compound  space group  case  method  remark  result
Zr<sub>3</sub>O<sub>3</sub>N<sub>2</sub>  #36  at 300 K  DFT (r2SCAN)  -  lattice thermal conductivity 9.9 W/(m K); isotopically pure lattice thermal conductivity 10 W/(m K); lattice thermal conductivity in 100 nm grains 5.9 W/(m K); lattice thermal diffusivity 4.6 mm²/s; isochoric heat capacity 2.18 MJ/(m³ K); heat capacity weighted anharmonic linewidth percent of frequency 1.9
Pt<sub>3</sub>Sn (111) on top of CaF<sub>2</sub> (111) (fluorite type)  -  -  r²SCAN+rVV10 with HSE06 band edges  -  electron barrier 4.51 eV
Sr<sub>2</sub>IrZn<sub>3</sub>Sn<sub>4</sub>  #115  -  DFT (r2SCAN)  -  resistivity times mean free path along worst axis 32.9 ×10⁻¹⁶ Ω m²
RbBeTiTe<sub>3</sub>  #11  -  r²SCAN+rVV10  -  spin polarisation of current 100 %
hexagonal gallium phosphide  -  Si<sub>P</sub>, in the growth that favours it most  r²SCAN with HSE06 band edges  -  formation energy with Fermi level at valence band top (charge 0) 1.36 eV; formation energy with Fermi level at valence band top (charge -1) 1.42 eV
Fe<sub>2</sub>Pt<sub>2</sub>NiAuCu<sub>2</sub>  #115  1 + 1 superlattice  SevenNet-l3i5 (machine-learned potential)  -  bulk modulus 163 GPa
CdIn2SiAs4  I-42m  -  DFT (r2SCAN)  -  band gap's slope at 300 K -0.31 meV/K; band gap's zero point shift -55 meV; band gap's shift at 300 K -117 meV; band gap's change from 0 to 300 K -62 meV; mean electronic permittivity 11.90
KIrCl<sub>2</sub>F<sub>4</sub>  #132  -  DFT (r2SCAN)  -  electron mass (in the ab plane) 7.3 m_e
YCu4In  F-43m  electrons  HSE06 + spin-orbit coupling  -  highest power factor over relaxation time (300 K) 3.3 ×10¹⁰ W/(m K² s); highest power factor over relaxation time (600 K) 14 ×10¹⁰ W/(m K² s); highest power factor over relaxation time (900 K) 36 ×10¹⁰ W/(m K² s)
HfCoSn  P-62m  -  PBEsol+DMFT at 600 K with a fixed double counting, paramagnetic  -  paramagnet's gap by DMFT 0.0 eV; mass enhancement by DMFT 1.33; electronic heat capacity coefficient γ by DMFT, per formula unit 3.0 mJ/(mol K²); largest instantaneous local moment along one axis by DMFT 1.44 μB; paramagnet's largest lasting local moment along one axis by DMFT 0.20 μB
Ba5Sr2Ca5  C2/m  -  DFT (r2SCAN)  -  magnetic moment 0.00 μB per atom
BaTaF7  P21/c  -  DFT (r2SCAN)  -  hole mass (along a) 1.1 m_e
MgZn3Se4  I-42m  bands: hse06, direction: fastest, kelvin: 300, field: 20, length: 50, mass: 0.155, screening: 0.063  ensemble Monte Carlo (on r²SCAN's valleys corrected by HSE06, with an input set by hand)  with an input chosen by hand  maximum drift velocity of electrons 1.72 10⁷ cm/s; field at which electrons reach 90% of their maximum velocity 38 kV/cm; field at the electrons' peak velocity 49 kV/cm; fall of the electrons' velocity between the field of its maximum and twice that field 31 %; drift velocity of electrons at 20 kV/cm 0.88 10⁷ cm/s; mean energy of electrons at 20 kV/cm 0.055 eV
CoNbTe<sub>2</sub>  #156  -  r²SCAN+rVV10  -  layer spacing in the crystal 6.89 Å; shortest contact between layers 3.95 Å
ZrSnS<sub>3</sub>  #62  (101) facet, outermost layer Sn, subsurface S and S, from the bulk band edges  r²SCAN+rVV10  -  surface ionization energy 5.14 eV
In<sub>2</sub>Al<sub>5</sub>As<sub>4</sub>P<sub>3</sub>  #160  -  PET-MAD-S 1.6 (machine-learned potential)  -  lowest optical phonon at the zone centre (negative if imaginary) 36.15 cm⁻¹